{"formula": "RbVCl3", "sg": "P63/mmc", "xc": "r²SCAN", "cell volume [Å³]": 258.2, "number of formula units Z": 2}